{"compound": "lithium thallium titanium bromide (LiTl2TiBr6)", "space_group": "C2/m, #12", "method": "HSE06", "calculated least direct gap [eV]": 2.63, "calculated band gap with spin-orbit coupling [eV]": 2.42}
{"compound": "rubidium silver zinc fluoride (Rb2AgZnF6)", "space_group": "I4/mmm, #139", "method": "HSE06", "calculated least direct gap [eV]": 2.33}